First-principles data

Task: estimate the HSE06 result for the Si_Hf-Zr_Hf associate in monoclinic hafnium dioxide (remark: some electrons of Si_Hf–Zr_Hf(-2) may be the host's own).
Answer: net spin moment (charge -2) 0 μB